formula & space group & system & functional & surface energy per unit area [J/m2] \\
\hline
Be2CO4 & I-42d & (101) surface & r2SCAN meta-GGA & 0.88 \\
rhombohedral barium hydride nitride (Ba$_{2}$NH) & R$\bar{3}$m & (0001) face, half a layer of H termination above Ba & r2SCAN meta-GGA & 0.48 \\
monoclinic V$_{2}$Mo$_{2}$C$_{3}$ & C2/m & (001) face, 5.1 Å slab & PET-MAD-S 1.6 (machine-learned potential) & 2.55 \\
MnP-type IrSi & Pnma & (011) surface & r2SCAN meta-GGA & 1.67 \\
tetragonal IrPd$_{8}$ & I4/mmm & (001) face, 5.8 Å slab & SevenNet-0 (machine-learned potential) & 1.50 \\
orthorhombic Mg$_{8}$PdAu$_{2}$ & Immm & (001) face, 12.5 Å slab & r2SCAN meta-GGA & 0.97 \\
monoclinic YSc$_{2}$Te$_{4}$ & C2/m & (20$\bar{1}$) face & r²SCAN+rVV10 & 0.38 \\
orthorhombic RbSc$_{2}$F$_{7}$ & Cmmm & (100) face & r2SCAN meta-GGA & 0.35 \\
NaAu3O4 & Pm-3n & (210) surface & r2SCAN meta-GGA & 0.74 \\
rhombohedral KIrSe$_{2}$ & R$\bar{3}$m & (0001) face & r²SCAN+rVV10 & 0.64 \\
InSiO3 & P-31m & (11-20) surface, 7.1 Å film & r²SCAN+D4 & 1.16 \\
Sc3GeS2 & Immm & (105) surface & r2SCAN meta-GGA & 0.85 \\